Computed values

With perturbation theory (r²SCAN), we obtain for ordered CdSb₀.₅As₀.₅ (Pca2₁, no. 29) (temperature: 600, bands: hse06, carriers: holes, doping: 19) a clamped-ion permittivity ε_∞ used for AMSET transport calculations of 19.4.
With perturbation theory (r²SCAN+U), we obtain for Cu₂MgO₄ (I4₁/amd, no. 141) a clamped-ion permittivity ε_∞ used for AMSET transport calculations of 5.7.
With perturbation theory (r²SCAN), we obtain for zinc rhodium oxide spinel (temperature: 900, bands: hse06, carriers: electrons, doping: 19) a clamped-ion permittivity ε_∞ used for AMSET transport calculations of 7.2.
Calculations on ZnGaPS (R3m) with perturbation theory (r²SCAN) yield a clamped-ion permittivity ε_∞ used for AMSET transport calculations of 7.3.